- Ga2S3 (Imm2), at 300 K: DFT (r2SCAN) median speed of the phonons responsible for heat conduction along the easiest heat-flow direction 2.2 km s⁻¹, median lifetime of heat-carrying phonons along the direction of highest thermal conductivity 20 ps
- orthorhombic intermetallic TiPdCu2 (Pmmn, orthorhombic): DFT (r2SCAN) interband contribution to ε2 at 0.5 eV 41, interband contribution to ε2 at 0.75 eV 35, interband contribution to ε2 at 1 eV 23, interband contribution to ε2 at 1.25 eV 32, interband contribution to ε2 at 1.5 eV 29, interband contribution to ε2 at 2 eV 22
- trigonal Pt1 S4 Se2 Zr2 (P3m1, trigonal): rSCAN calculated band-gap energy 0.53 eV
- monoclinic NaCu3F7 (sodium copper fluoride) (C2/c, monoclinic), T/K = 300: DFT (r2SCAN) lattice thermal conductivity (κl) along [100] 2.0 W m⁻¹ K⁻¹, κ_lat (b axis) 1.2 W m⁻¹ K⁻¹, lattice thermal conductivity along the c axis 2.3 W m⁻¹ K⁻¹
- cubic Rb2KYF6: DFT (r2SCAN) Vzz(Rb) 0.00 ×10²¹ V/m², Vzz(K) 0.00 ×10²¹ V/m², Vzz(Y) 0.00 ×10²¹ V/m², Vzz(F) -0.78 ×10²¹ V/m², F-site field-gradient asymmetry parameter 0.00
- monoclinic Li2 S1 Te3 Tl2 (C2, monoclinic), (001)-plane biaxial strain: +1%: hybrid DFT (HSE06) length of lattice vector a 13.99 Å, cell parameter along the b axis 6.453 Å, lattice parameter c 6.172 Å, ρ 5.530 g/cm³, average nearest-neighbor distance 2.607 Å, shortest bond length from Tl to its first coordination sphere 2.599 Å
- hexagonal CaAuAs (calcium gold arsenide) (P63mc, hexagonal), (11-20) surface, t_film = 4.4 Å: DFT (r2SCAN) (remark: doubtful) E_surf 0.87 J m⁻²
- I4/mmm Bi2O2Se(103) on R-3 Ba2BiSbO6(11-20): r²SCAN+rVV10 with HSE06 band edges valence band offset of Bi2O2Se with respect to Ba2BiSbO6 0.506 eV, conduction band offset of Bi2O2Se with respect to Ba2BiSbO6 -1.25 eV
- tetragonal intermetallic IrAuZn2 (P4/mmm, tetragonal): DFT (r2SCAN) abs. cross section per particle volume (small sphere in water, 400–700 nm) 15 μm²/μm³, abs. cross section per particle volume (small sphere in water, 700–1350 nm) 6.8 μm²/μm³
- Na2FeAtO6 (P21/c): r²SCAN+U calculated direct band gap 0.65 eV, calculated band gap including spin-orbit coupling 0.67 eV
- tetragonal Na2RuF6 (sodium ruthenium fluoride) (P42/mnm, tetragonal): DFT (r2SCAN) maximum sphere-projected spin moment 1.17 μ_B, energy difference E_non-AM − EAM between the most stable non-altermagnetic and altermagnetic orders -0.4 meV per magnetic atom
- tetragonal intermetallic Ru4Ga3Sn (P4/mmm, tetragonal): DFT (r2SCAN) number of electrons in occupied 4d states per Ru atom 7.5, centre of gravity of the occupied Ru 4d states with respect to the Fermi energy -2.03 eV, number of electrons in occupied 4s states per Ga atom 1.0, centre of gravity of the occupied Ga 4s states with respect to the Fermi energy -7.42 eV, number of electrons in occupied 4p states per Ga atom 2.0, centre of gravity of the occupied Ga 4p states with respect to the Fermi energy -3.96 eV
- tetragonal intermetallic Ba2Ag3Zn4Sn (P-4m2, tetragonal): DFT (r2SCAN) abs. cross section per particle volume (small sphere in water, 400–700 nm) 23 μm²/μm³, abs. cross section per particle volume (small sphere in water, 700–1350 nm) 4.7 μm²/μm³
- InGa3Se4 (P63mc), at 600 K: r²SCAN+rVV10 frequency at 50% cumulative lattice thermal conductivity for 100 nm grains 56 1/cm, frequency at 90% cumulative lattice thermal conductivity for 100 nm grains 100 1/cm
- V3CrAl (C2/m): DFT (r2SCAN) relative change in magnetic moment per unit volumetric strain, (dM/M)/(dV/V) 3.57, bulk modulus of elasticity 129 GPa
- Ag5AsSe4Cl2 (Amm2): r²SCAN+rVV10 NN As–Se separation 2.35 Å, NN Ag–Se separation 2.59 Å, NN Ag–Cl separation 2.62 Å